compound  symmetry  system  lab value  theory  calculated energy gap [eV]
hexagonal BN  -  uniaxially strained by -0.75% along [1-100]  unstrained BN (hexagonal, P63/mmc): band gap 5.8 eV (direct)  HSE06  5.5
Cu2Ni  #63  same cell size and shape as Cu2Al  -  HSE06  0.0
ordered Sc0.5Al0.5N  #156  7.5 GPa  -  GW (G0W0 from HSE06)  5.0
CuAu-ordered In0.5Ga0.5Sb  -  -  In0.5Ga0.5Sb (alloy, F-43m): band gap 0.43 eV  GW (G0W0 from HSE06)  0.5
TaNi3  #194  -  -  PBEsol  0.0
K2GeF4  #63  -  -  r2SCAN  2.7
Hf2Ti4NiSb  #6  under biaxial strain of +0.8% in the (100) plane  -  HSE12s  0.0
Zr4FeRh  P4/mcc  -  -  r2SCAN  0.0
Mg3PdGa3  C2/m  -  -  r2SCAN  0.0
C7H7AgO3S  P21/c  -  -  r2SCAN+rVV10  3.4
BaSb2O6  #55  -  -  HISS  3.9
Cs5Rb3Cl8  R-3m  -  -  HSE06  6.2
YAgW2O8  #12  -  -  HSE06  4.5
RbKAgAs  P21/m  -  -  PBEsol  1.2
BaZnOSe  #63  -  -  HSE06  3.0
AlSI  #29  -  -  HSE06  4.0